DFT results

When Co2In3Sc3Zn in P-62m, No. 189 (gap: HSE06, wavelength: 248, period: 100, width: 30, height: 150) is calculated with r2SCAN, with independent particles, the film's refractive index n at 248 nm is 1.58 and the film's extinction coefficient k at 248 nm is 2.46.